Task: estimate the r2SCAN result for hexagonal ZrTiAl6 (P-6m2, hexagonal).
Answer: formation energy from the elements -0.38 eV/atom

Q: What does r²SCAN+rVV10 with HSE06 band edges give for H(i) in orthorhombic GeSe2 (Fdd2, orthorhombic)?
A: The no. of unpaired electrons for defect charge +1 is 0.00, the no. of unpaired electrons for defect charge 0 is 1 and the no. of unpaired electrons for defect charge -1 is 0.00.

Q: What does MACE-MPA-0 (machine-learned potential) give for orthorhombic Mg2ZnCd2O5 (Imm2, orthorhombic)?
A: The mean atomic volume is 14.0 Å3/atom.

Q: What does r2SCAN give for tetragonal Sc2Pd8Te (P4/mmm, tetragonal)?
A: The avg. Im ε_inter for λ from 800 to 2500 nm is 28.